DFT results

β-gold monoselenide, CB electrons / r2SCAN with spin–orbit coupling (remark: The undoped crystal's own electrons and holes change the coefficient by 10 μV/K or more up to 10²⁰ per cm³ at 300 K, up to 10²⁰ at 600 K and up to 10²⁰ at 900 K, and the second set's often at heavier doping and lower temperature too. Those values hang on the overlap, and on giving electrons and holes the same relaxation time. r2SCAN can close a real gap. HSE06 gives these bands a gap of 0.15 eV) / Seebeck coefficient α for a doping density of 1e+18/cm³ at 900 K: -34 μV K⁻¹ / Seebeck coefficient α for a doping density of 1e+19/cm³ at 900 K: -38 μV K⁻¹ / Seebeck coefficient α for a doping density of 1e+20/cm³ at 900 K: -69 μV K⁻¹ / Seebeck coefficient α for a doping density of 1e+21/cm³ at 900 K: -60 μV K⁻¹
Sr3Ta2O8 [R-3m], electrons / HSE06 with spin–orbit coupling / Seebeck coefficient α for a doping density of 1e+18/cm³ at 900 K: -529 μV K⁻¹ / Seebeck coefficient α for a doping density of 1e+19/cm³ at 900 K: -332 μV K⁻¹ / Seebeck coefficient α for a doping density of 1e+20/cm³ at 900 K: -151 μV K⁻¹
strontium tetraphosphate [P-1], CB electrons / HSE06 with spin–orbit coupling / Seebeck coefficient α for a doping density of 1e+18/cm³ at 900 K: -543 μV K⁻¹ / Seebeck coefficient α for a doping density of 1e+19/cm³ at 900 K: -346 μV K⁻¹ / Seebeck coefficient α for a doping density of 1e+20/cm³ at 900 K: -163 μV K⁻¹
rock-salt SnS [Fm-3m], holes / r2SCAN with spin–orbit coupling (remark: The undoped crystal's own electrons and holes change the coefficient by 10 μV/K or more up to 10¹⁹ per cm³ at 300 K, up to 10²⁰ at 600 K and up to 10²⁰ at 900 K, and the second set's often at heavier doping and lower temperature too. Those values, of which some even have their sign reversed, hang on the gap, and on giving electrons and holes the same relaxation time. r2SCAN usually makes a gap too narrow. HSE06 gives these bands a gap of 0.15 eV) / Seebeck coefficient α for a doping density of 1e+18/cm³ at 900 K: -15 μV K⁻¹ / Seebeck coefficient α for a doping density of 1e+19/cm³ at 900 K: 4 μV K⁻¹ / Seebeck coefficient α for a doping density of 1e+20/cm³ at 900 K: 125 μV K⁻¹ / Seebeck coefficient α for a doping density of 1e+21/cm³ at 900 K: 95 μV K⁻¹
Nb3Sr2RbO10 [P4/mmm], CB electrons / r2SCAN with spin–orbit coupling / Seebeck coefficient α for a doping density of 1e+18/cm³ at 900 K: -530 μV K⁻¹ / Seebeck coefficient α for a doping density of 1e+19/cm³ at 900 K: -332 μV K⁻¹ / Seebeck coefficient α for a doping density of 1e+20/cm³ at 900 K: -139 μV K⁻¹
IrLuSi [Pnma], CB electrons / HSE06 with spin–orbit coupling / Seebeck coefficient α for a doping density of 1e+18/cm³ at 900 K: -13 μV K⁻¹ / Seebeck coefficient α for a doping density of 1e+19/cm³ at 900 K: -13 μV K⁻¹ / Seebeck coefficient α for a doping density of 1e+20/cm³ at 900 K: -14 μV K⁻¹ / Seebeck coefficient α for a doping density of 1e+21/cm³ at 900 K: -22 μV K⁻¹
Y2GeO7C [P-1], holes / HSE06 with spin–orbit coupling (remark: The holes are so heavy that they may hop rather than move in bands, which the calculation assumes) / Seebeck coefficient α for a doping density of 1e+18/cm³ at 900 K: 791 μV K⁻¹ / Seebeck coefficient α for a doping density of 1e+19/cm³ at 900 K: 592 μV K⁻¹ / Seebeck coefficient α for a doping density of 1e+20/cm³ at 900 K: 393 μV K⁻¹ / Seebeck coefficient α for a doping density of 1e+21/cm³ at 900 K: 189 μV K⁻¹
silver aluminium sulfide [R-3m], holes / HSE06 with spin–orbit coupling / Seebeck coefficient α for a doping density of 1e+18/cm³ at 900 K: 758 μV K⁻¹ / Seebeck coefficient α for a doping density of 1e+19/cm³ at 900 K: 560 μV K⁻¹ / Seebeck coefficient α for a doping density of 1e+20/cm³ at 900 K: 362 μV K⁻¹ / Seebeck coefficient α for a doping density of 1e+21/cm³ at 900 K: 175 μV K⁻¹
PaCs2F7 [C2/c], CB electrons / HSE06 with spin–orbit coupling (remark: The electrons are so heavy that they may hop rather than move in bands, which the calculation assumes) / Seebeck coefficient α for a doping density of 1e+18/cm³ at 900 K: -903 μV K⁻¹ / Seebeck coefficient α for a doping density of 1e+19/cm³ at 900 K: -704 μV K⁻¹ / Seebeck coefficient α for a doping density of 1e+20/cm³ at 900 K: -506 μV K⁻¹ / Seebeck coefficient α for a doping density of 1e+21/cm³ at 900 K: -306 μV K⁻¹
CuYBaTe2S [Cmcm], CB electrons / HSE06 with spin–orbit coupling / Seebeck coefficient α for a doping density of 1e+18/cm³ at 900 K: -528 μV K⁻¹ / Seebeck coefficient α for a doping density of 1e+19/cm³ at 900 K: -335 μV K⁻¹ / Seebeck coefficient α for a doping density of 1e+20/cm³ at 900 K: -155 μV K⁻¹
LaTiTaO6 [C2], holes / HSE06 with spin–orbit coupling / Seebeck coefficient α for a doping density of 1e+18/cm³ at 900 K: 845 μV K⁻¹ / Seebeck coefficient α for a doping density of 1e+19/cm³ at 900 K: 647 μV K⁻¹ / Seebeck coefficient α for a doping density of 1e+20/cm³ at 900 K: 449 μV K⁻¹ / Seebeck coefficient α for a doping density of 1e+21/cm³ at 900 K: 256 μV K⁻¹
SnPtO4 [I4_1md], CB electrons / r2SCAN with spin–orbit coupling (remark: The undoped crystal's own electrons and holes change the coefficient by 10 μV/K or more up to 10¹⁸ per cm³ at 900 K, and the second set's often at heavier doping and lower temperature too. Those values hang on the gap, and on giving electrons and holes the same relaxation time. r2SCAN usually makes a gap too narrow. HSE06 gives these bands a gap of 2.63 eV) / Seebeck coefficient α for a doping density of 1e+18/cm³ at 900 K: -686 μV K⁻¹ / Seebeck coefficient α for a doping density of 1e+19/cm³ at 900 K: -503 μV K⁻¹ / Seebeck coefficient α for a doping density of 1e+20/cm³ at 900 K: -313 μV K⁻¹ / Seebeck coefficient α for a doping density of 1e+21/cm³ at 900 K: -158 μV K⁻¹